Simulation summary

Calculations on ScRh3 (space group Pm-3m) with vdW-DF3-opt2 yield a unit-cell volume of 59.08 Å³, a number of formula units Z of 1 and a volume per atom of 14.77 Å³.

With TM, we obtain for the zirconium vanadium boride ZrV3B8 (space group No. 191) a unit-cell volume (Z = 1) of 99.63 Å³ and a volume per atom of 8.303 Å³.

With MACE-MPA-0 (machine-learned potential), we obtain for EuLaPt2Zn2 (space group P-3m1) a unit-cell volume (Z = 1) of 136.0 Å³.

Calculations on LaTeBr (space group No. 62) with DFT-r2SCAN yield a unit-cell volume of 369.5 Å³ and a number of atoms in the cell of 12.

With PET-OMAD-S+D3(BJ) (machine-learned potential), we obtain for cinnabar (mercury sulfide) a unit-cell volume of 129.1 Å³ and a number of atoms in the cell of 6.

Calculations on Cs2HgP2S6 (space group R-3m) with r2SCAN+rVV10 yield a unit-cell volume (hexagonal axes, Z = 3) of 871.2 Å³.

Calculations on the calcium gold silicide CaAu2Si2 (space group No. 139) with DFT-r2SCAN yield a unit-cell volume (Z = 2) of 188.5 Å³ and a volume per atom of 18.85 Å³.

With DFT-r2SCAN, we obtain for CrFr3O4F (space group No. 140) a unit-cell volume (36 atoms) of 842.4 Å³.

With DFT-r2SCAN, we obtain for the scandium titanium silicide ScTiSi (space group No. 189) a unit-cell volume (Z = 3) of 161.6 Å³.

With PET-OMAD-S (machine-learned potential), we obtain for Bi2O3 (space group P-3m1) a unit-cell volume of 75.74 Å³, a number of atoms in the cell of 5 and a volume per atom of 15.15 Å³.

Calculations on GaAs (space group P63/mmc) with DFT-PBE yield a unit-cell volume (4 atoms) of 79.30 Å³ and a volume per atom of 19.83 Å³.

With DFT-r2SCAN, we obtain for LaNiCd (space group Cmcm) a unit-cell volume of 269.8 Å³ and a number of atoms in the cell of 12.

Calculations on TaNbW4Mo2 intermetallic (space group No. 115) with DFT-r2SCAN yield a unit-cell volume of 129.9 Å³, a number of formula units Z of 1 and a volume per atom of 16.24 Å³.

With r2SCAN+rVV10, we obtain for rhombohedral barium titanate a unit-cell volume (hexagonal axes) of 192.6 Å³ and a number of atoms in the cell of 15.

With PET-MAD-S 1.6 (machine-learned potential), we obtain for ScAlN2 (space group P3m1) a unit-cell volume of 98.80 Å³ and a number of atoms in the cell of 8.

With DFT-PBEsol, we obtain for Pt2Cu3Ga2 intermetallic (space group No. 160) a unit-cell volume (hexagonal axes, Z = 3) of 285.0 Å³.

With DFT-r2SCAN, we obtain for the cesium lithium aluminum oxide CsLi2AlO3 (space group No. 40) a unit-cell volume of 366.5 Å³ and a number of atoms in the cell of 28.

Calculations on arsenic (space group No. 221) with WC yield a unit-cell volume of 19.73 Å³, a number of atoms in the cell of 1 and a volume per atom of 19.73 Å³.

With DFT-PBEsol, we obtain for cubic SrTiO3 (space group Pm-3m) a unit-cell volume (Z = 1) of 59.13 Å³.

With DFT-PBEsol, we obtain for Sn2Ge2Si3C (space group No. 6) a unit-cell volume of 343.9 Å³ and a number of atoms in the cell of 16.

With PET-OMAD-S (machine-learned potential), we obtain for the indium yttrium aluminum nitride In2YAlN4 (space group No. 6) a unit-cell volume (Z = 1) of 116.6 Å³.

Calculations on Zn3Te2Cl2 (space group No. 199) with PET-MAD-S 1.6 (machine-learned potential) yield a unit-cell volume (Z = 4) of 738.2 Å³ and a volume per atom of 26.36 Å³.

With DFT-PBEsol, we obtain for face-centered cubic ruthenium a unit-cell volume (4 atoms) of 53.49 Å³ and a volume per atom of 13.37 Å³.

With r2SCAN+rVV10, we obtain for beta-gallium(II) sulfide (space group No. 194) a unit-cell volume (Z = 4) of 172.7 Å³.